Task: estimate the DFT-r2SCAN result for Li3TcO5 in Cc.
Answer: q_Bader(O) -1.08 e